First-principles data

1. trigonal lanthanum fluoride LaF3 [P-3c1], electron transport: r2SCAN with spin–orbit coupling (remark: The electrons are so heavy that they may hop rather than move in bands, which the calculation assumes) Seebeck coefficient at 600 K (doping 1e+18 per cm³) -896 μV/K, Seebeck coefficient at 600 K (doping 1e+19 per cm³) -697 μV/K, Seebeck coefficient at 600 K (doping 1e+20 per cm³) -499 μV/K, Seebeck coefficient at 600 K (doping 1e+21 per cm³) -300 μV/K
2. tetragonal radium bismuth oxide Ra3Bi2O6 [I4/mmm]: r2SCAN energy above hull 0.0 meV/atom, cohesive energy 4.47 eV/atom, density 8.87 g/cm³, formation energy with spin-orbit coupling -2.032 eV/atom
3. monoclinic TlVO2(SO4)·3H2O [P2_1]: r2SCAN largest shear thickness coupling k2 2.5 %, largest clamped film e31f 0.21 C/m², largest harvesting figure 0.54 GPa
4. monoclinic copper magnesium indium sulfide Cu2MgIn2S5 [Cm]: r2SCAN elastic constant (C44) 32.4 GPa, elastic constant (C55) 32.0 GPa, elastic constant (C66) 15.9 GPa, elastic constant (C15) -3.4 GPa, elastic constant (C25) -6.2 GPa, elastic constant (C35) 10.6 GPa
5. triclinic C8H36N4O16P4 [P-1]: r2SCAN+rVV10 electron density of states mass 0.85 m_e, effective density of conduction states at 300 K 2e+19 per cm³, distance to the next conduction band 0.56 eV, hole mass 6.4 m_e, hole density of states mass 6.5 m_e, effective density of valence states at 300 K 4.1e+20 per cm³
6. monoclinic magnesium scandium tantalum nitride Mg3Sc2TaN6 [C2/m]: r2SCAN states at the Fermi level per eV per atom of its element (Sc 3d) 0.054, states at the Fermi level per eV per atom of its element (Ta 5d) 0.055, states at the Fermi level per eV per atom of its element (N 2p) 0.52
7. orthorhombic intermetallic Co5Rh [Amm2]: r2SCAN net magnetic moment 1.66 μB per atom
8. hexagonal calcium gold antimonide Ca6AuSb2 [P-62m]: r2SCAN+rVV10 field gradient Vzz (Sb) 0.93 ×10²¹ V/m², field gradient's asymmetry (Sb) 0.00, quadrupole coupling size (Sb) 12.2 MHz, highest NQR line (Sb) 3.67 MHz
9. monoclinic lanthanum copper sulfide LaCuS2 [P2_1/c], phosphorus substitutional on sulfur, 4e site, x = 0.42, y = 0.12, z = 0.72, in the growth limit that most favours the defect: r2SCAN with HSE06 band edges formation energy with Fermi level at valence band top (charge -1) 2.06 eV
10. SrZrSe3 [Pnma]: HSE12s computed smallest direct gap 0.869 eV
11. PbPo [Fm-3m], (100) surface, ending in PbPo over PbPo, from the bulk band edges: HSE06 surface electron affinity 4.15 eV
12. K4GeSe4 [P-43n], Se vacancy, site 24i at 0.1 0.35 0.61: r2SCAN+rVV10 with HSE06 band edges (remark: further charges may be stable) zero phonon line (electron capture at charge +1) 2.11 eV, relaxation energy (electron capture at charge +1) 0.81 eV, mean phonon energy (electron capture at charge +1) 24 meV, lower bound on the Huang Rhys factor (electron capture at charge +1) 33.6, classical barrier to nonradiative capture (electron capture at charge +1) 0.52 eV, emission peak if radiative (electron capture at charge +1) 1.30 eV
13. hexagonal magnesium manganese ruthenium phosphide MgMn3Ru3P4 [P-6m2]: r2SCAN computed band gap 0.00 eV
14. Si-I, complex of substitutional tellurium and interstitial carbon: r2SCAN (remark: the host may rearrange around Te_Si–C_i(+1)) binding energy (positive if they attract) (Te_Si(+1) + C_i(0) → Te_Si–C_i(+1)) 1.12 eV
15. trigonal sodium cobalt scandium chloride NaCoScCl6 [P-31c]: r2SCAN+U field gradient Vzz (Na) -0.178 ×10²¹ V/m², field gradient's asymmetry (Na) 0.00, quadrupole coupling size (Na) 0.447 MHz, highest NQR line (Na) 0.224 MHz, field gradient Vzz (Co) 8.19 ×10²¹ V/m², field gradient's asymmetry (Co) 0.00
16. YSc2N3 [P-3m1], Zr on Y's site: r2SCAN with HSE06 band edges (remark: Its formation energy is below zero at every Fermi level, so either the crystal takes up this defect in bulk, or a competing phase that would limit it isn't listed) transition level above valence band (+1/0) 0.91 eV, transition level below conduction band (+1/0) 0.00 eV
17. monoclinic Sr6Sb2AsBr3 [C2/m]: optB88-vdW volume 35.6 Å³ per atom
18. bcc Cr(110) contact to tetragonal BaTe3(100): r2SCAN+rVV10 with HSE06 band edges (remark: this method failed a lab check: a barrier's change between two metals on one substrate) electron barrier 1.05 eV, hole barrier 0.33 eV
19. P63/mmc TiSe(10-10) on P43212 SiO2(001): r2SCAN+rVV10 shortest distance across 1.85 Å
20. Ag5Co2F12 [C2/m]: r2SCAN+U bulk over shear modulus 4.47, longitudinal sound speed 3.61 km/s, transverse sound speed 1.50 km/s, mean sound speed 1.69 km/s, Debye temperature 208 K, minimum lattice thermal conductivity 0.63 W/(m K)
21. rutile MoO2 [P42/mnm], O 1s core level, reference: IrO2, in space group 136: r2SCAN binding energy from the Fermi level 529.86 eV, binding energy shift -0.14 eV, initial state part of the shift -0.49 eV, screening part of the shift 0.35 eV
22. rhombohedral LaIClF [R3m]: r2SCAN+rVV10 computed band gap 3.32 eV
23. monoclinic ZnCa2AsN [P2_1/m]: r2SCAN energy above hull 0.0 meV/atom, cohesive energy 3.71 eV/atom, density 3.98 g/cm³
24. triclinic Ti4La2LiNaO12 [P1]: r2SCAN energy above hull 31 meV/atom, cohesive energy 6.49 eV/atom, density 4.96 g/cm³